DFT results

When orthorhombic Sr₃Mg₈Zn₃ intermetallic (space group No. 71) is calculated with r2SCAN, the nearest-neighbour Mg–Zn distance is 2.77 Å, the nearest-neighbour Sr–Zn distance is 3.39 Å and the nearest-neighbour Sr–Mg distance is 3.47 Å.
When orthorhombic vanadium manganese silicide V₆Mn₅Si (space group No. 71) is calculated with r2SCAN, the nearest-neighbour V–Mn distance is 2.57 Å and the nearest-neighbour V–Si distance is 2.60 Å.
When orthorhombic magnesium rhodium silicide MgRhSi (space group No. 62) is calculated with r2SCAN, the nearest-neighbour Rh–Si distance is 2.38 Å and the nearest-neighbour Mg–Si distance is 2.76 Å.
We ran r2SCAN+rVV10 on monoclinic RhPdBi₆ intermetallic (space group No. 12) and found that its nearest-neighbour Rh–Bi distance is 2.71 Å and its nearest-neighbour Pd–Bi distance is 2.75 Å.
We ran r2SCAN on Zr3NbZn4 (space group P4/mmm) and found that its nearest-neighbour Nb–Zn distance is 2.77 Å and its nearest-neighbour Zr–Zn distance is 2.87 Å.
When tetragonal Ti₂FeAl₂ intermetallic (space group No. 141) is calculated with r2SCAN, the nearest-neighbour Ti–Fe distance is 2.44 Å and the nearest-neighbour Fe–Al distance is 2.47 Å.
When cubic cesium strontium mercury chloride Cs₂SrHgCl₆ (space group No. 225) is calculated with r2SCAN+rVV10, the nearest-neighbour Hg–Cl distance is 2.64 Å, the nearest-neighbour Sr–Cl distance is 2.81 Å and the nearest-neighbour Cs–Cl distance is 3.85 Å.
We ran r2SCAN on orthorhombic lithium yttrium aluminum germanide Li₂YAlGe₂ (space group No. 26) and found that its nearest-neighbour Al–Ge distance is 2.52 Å, its nearest-neighbour Li–Ge distance is 2.63 Å and its nearest-neighbour Y–Ge distance is 2.88 Å.
When tetragonal francium neptunium oxide Fr₄NpO₅ (space group No. 79) is calculated with r2SCAN+U, the nearest-neighbour Np–O distance is 2.00 Å and the nearest-neighbour Fr–O distance is 3.02 Å.
When orthorhombic barium zinc phosphide Ba₃ZnP₃ (space group No. 64) is calculated with r2SCAN+rVV10, the nearest-neighbour Zn–P distance is 2.45 Å, the nearest-neighbour Ba–Zn distance is 3.18 Å and the nearest-neighbour Ba–P distance is 3.20 Å.
When LaAu2(SO4)4 (space group C2/m) is calculated with r2SCAN, the nearest-neighbour S–O distance is 1.45 Å, the nearest-neighbour Au–O distance is 2.00 Å and the nearest-neighbour La–O distance is 2.50 Å.
When trigonal Nb₃Fe₈Al intermetallic (space group No. 156) is calculated with r2SCAN, the first-neighbor distance r(Fe–Fe) is 2.38 Å, the nearest-neighbour Nb–Fe distance is 2.78 Å and the nearest-neighbour Fe–Al distance is 2.80 Å.
We ran r2SCAN on Sr6CeO8 (space group Fm-3m) and found that its nearest-neighbour Ce–O distance is 2.26 Å and its nearest-neighbour Sr–O distance is 2.57 Å.
We ran r2SCAN on ThCu5Sn (space group Pnma) and found that its first-neighbor distance r(Cu–Cu) is 2.51 Å, its nearest-neighbour Cu–Sn distance is 2.68 Å and its nearest-neighbour Th–Cu distance is 2.85 Å.
We ran r2SCAN on orthorhombic CaRh₂Sn₄ intermetallic (space group No. 62) and found that its nearest-neighbour Rh–Sn distance is 2.71 Å and its nearest-neighbour Ca–Sn distance is 3.14 Å.
We ran r2SCAN+rVV10 on Ba6PdS5 (space group C2/m) and found that its nearest-neighbour Ba–S distance is 3.18 Å and its nearest-neighbour Ba–Pd distance is 3.22 Å.
We ran r2SCAN on rhombohedral scandium rhodium sulfide Sc₃RhS₆ (space group No. 148) and found that its nearest-neighbour Rh–S distance is 2.41 Å and its nearest-neighbour Sc–S distance is 2.56 Å.
When monoclinic aluminum molybdenum oxide AlMoO₃ (space group No. 11) is calculated with r2SCAN+U, the nearest-neighbour Al–O distance is 1.74 Å and the nearest-neighbour Mo–O distance is 2.11 Å.
We ran r2SCAN on trigonal europium aluminum silicide EuAl₂Si₂ (space group No. 164) and found that its nearest-neighbour Al–Si distance is 2.52 Å and its nearest-neighbour Eu–Si distance is 3.07 Å.